DFT results

DFT-HSE06 predicts that monoclinic ordered CdTe₀.₇₅Se₀.₂₅ (Cm, No. 8) has a unit cell volume of 539.2 Å³ and a number of atoms in the cell of 16.
PW91 predicts that B33 ZrNi (Cmcm) has a unit cell volume of 133.3 Å³ and a number of atoms in the cell of 8.
DFT-r2SCAN predicts that Fe2Pt3Al (Cmmm) has a volume of the unit cell (24 atoms) of 337.0 Å³ and a volume per atom of 14.04 Å³.
DFT-PBEsol predicts that tetragonal iridium zinc silicide (Ir₂ZnSi) (P4/mmm, No. 123) has a conventional cell volume (Z = 1) of 52.93 Å³ and a volume per atom of 13.23 Å³.
DFT-PBEsol gives tetragonal ordered Hf₀.₅Ti₀.₅N (P4/mmm, No. 123) a unit cell volume of 41.78 Å³ and a number of atoms in the cell of 4.
DFT-r2SCAN predicts that tetragonal BaMg₄Cd₂ intermetallic (P4₂/mnm, No. 136) has a volume of the conventional unit cell of 376.9 Å³ and a number of atoms in the cell of 14.
r2SCAN+rVV10 gives monoclinic Si₂O₃(OH)₂ (C2, No. 5) a volume of the unit cell (Z = 4) of 436.7 Å³.
r2SCAN+rVV10 predicts that GeSe (F-43m) has a unit cell volume (Z = 4) of 244.9 Å³.
DFT (LDA) gives 1T-NbSe₂ a cell volume V (3 atoms) of 60.22 Å³.
PET-OMat-S (machine-learned potential) predicts that HfNbTi2O8 (P422) has a unit cell volume of 126.0 Å³ and a number of atoms in the cell of 12.
PBE+D4 predicts that α-LiAlO₂ has a unit-cell volume (hexagonal axes, 12 atoms) of 96.50 Å³.
DFT-PBEsol gives tetragonal ordered Cu₂Sb₀.₇₅As₀.₂₅ (P4mm, No. 99) a conventional cell volume (12 atoms) of 183.8 Å³.
r2SCAN+rVV10 predicts that monoclinic As₄S₄ (C2/c, No. 15) has a volume of the conventional unit cell of 801.9 Å³, a number of atoms in the cell of 32 and a volume per atom of 25.06 Å³.
DFT (LDA) predicts that trigonal WNbMo₄ intermetallic (P-3m1, No. 164) has a volume of the conventional unit cell of 93.01 Å³ and a number of formula units Z of 1.
r2SCAN+rVV10 predicts that monoclinic gallium telluride (Ga₂Te) (C2/m, No. 12) has a unit cell volume of 4207 Å³, a number of atoms in the cell of 156 and a volume per atom of 26.97 Å³.
DFT-PBE gives Zr6CN3 (R3) a conventional cell volume (hexagonal axes) of 442.8 Å³ and a number of formula units Z of 3.
DFT-r2SCAN gives orthorhombic NbPSe (Immm, No. 71) a unit-cell volume of 211.1 Å³, a number of atoms in the cell of 12 and a volume per atom of 17.59 Å³.
DFT-PBEsol gives trigonal V₂Mo₃Cr₄ intermetallic (P-3m1, No. 164) a cell volume V of 116.5 Å³ and a number of formula units Z of 1.
SevenNet-0 (machine-learned potential) predicts that monoclinic CaCdH₂O₂F₂ (Pm, No. 6) has a unit-cell volume of 99.04 Å³ and a number of formula units Z of 1.
DFT-PBEsol predicts that SrSc2S4 (I422) has a cell volume (14 atoms) of 349.4 Å³.
PET-MAD-S 1.6+D3(BJ) (machine-learned potential) predicts that zinc blende AlAs (F-43m, No. 216) has a conventional cell volume of 180.7 Å³, a number of atoms in the cell of 8 and a volume per atom of 22.58 Å³.
DFT-r2SCAN predicts that monoclinic Cu₂AuZnAl intermetallic (P2₁/m, No. 11) has a unit cell volume of 150.1 Å³ and a number of formula units Z of 2.
DFT-r2SCAN predicts that VO2(B) (C2/m) has a unit cell volume of 270.1 Å³ and a number of atoms in the cell of 24.
DFT-HSE06 gives cubic ordered Hf₀.₂₅Zr₀.₇₅P (Pm-3m, No. 221) a volume of the conventional unit cell of 145.0 Å³, a number of atoms in the cell of 8 and a volume per atom of 18.13 Å³.
DFT-PBEsol gives tetragonal WRu₃ intermetallic (I4/mmm, No. 139) a cell volume of 111.5 Å³, a number of atoms in the cell of 8 and a volume per atom of 13.93 Å³.
HSE06+D3 gives Al4GeAs2I2 (C2221) a volume of the conventional unit cell (Z = 4) of 961.9 Å³.
DFT-r2SCAN gives tetragonal NaAg₂PO₄ (I-42m, No. 121) a volume of the unit cell (Z = 2) of 223.0 Å³ and a volume per atom of 13.94 Å³.
HSEsol predicts that IrRhPt4Al8 (P2/m) has a volume of the conventional unit cell (Z = 1) of 207.1 Å³.
DFT-r2SCAN gives rhombohedral ScZrAl₂ intermetallic (R3m, No. 160) a conventional cell volume (hexagonal axes, 60 atoms) of 1159 Å³.
r2SCAN+rVV10 gives Ti6C3O4 (C2/m) a unit cell volume (Z = 2) of 265.7 Å³ and a volume per atom of 10.22 Å³.
DFT-r2SCAN predicts that cubic VFeSn intermetallic (F-43m, No. 216) has a unit cell volume (Z = 4) of 212.2 Å³.
vdW-DF3-opt2 predicts that rhombohedral ordered MoS₁.₅Se₀.₅ (R3m, No. 160) has a conventional cell volume (hexagonal axes) of 659.5 Å³, a number of atoms in the cell of 36 and a volume per atom of 18.32 Å³.